formula	symmetry	method	electron-phonon resistivity at 300 K along the direction of highest conductivity [uOhm cm]	electrical resistivity anisotropy ratio (max/min)	phonon-limited electrical resistivity at 77 K from the Ziman formula [uOhm cm]	phonon-limited (1/ρ)(dρ/dT) at T = 300 K [% per K]	Drude scattering time τ at 300 K [fs]	plasma frequency (PBEsol) [eV]
LiLaSnSi	Cmcm	DFT (PBEsol)	16.13	5.87	4.02	0.37	19.2	3.20